* L21 Pd$_{2}$HfAl, temperature: 300: self-consistent phonons (a learned potential corrected by PBEsol, on DFT's structure as the potential relaxed it when warm) SCPH static-limit frequency of the lowest superlattice phonon at 300 K with a potential corrected to the PBEsol level 26 1/cm, lowest static phonon frequency among modes that double the unit cell at 300 K from SCPH using a potential corrected to PBEsol 40 1/cm, static SCPH frequency of the lowest Γ-point optical mode at 300 K with a PBEsol-corrected potential 87 1/cm, anharmonicity score σ^A at T = 300 K from SCPH using an ML potential corrected to PBEsol 0.32, volume per atom at 300 K (SCPH, PBEsol-corrected ML potential) 16.21 Å³ per atom, F$_{vib}$(300 K) from SCPH with a PBEsol-corrected MLIP -41.9 meV per atom